Simulation summary

With r2SCAN+rVV10 shifted to the HSE06 gap, we obtain for rhombohedral Ag3 Sc3 Te8 Zr1 (R-3m) a refractive index at 589 nm (across c) of 4.02 and a refractive index at 589 nm (along c) of 3.88. With r2SCAN shifted to the HSE06 gap, we obtain for rhombohedral B2 Ca1 Nb1 O6 (R-3) a refractive index at 589 nm (across c) of 2.20 and a refractive index at 589 nm (along c) of 1.85.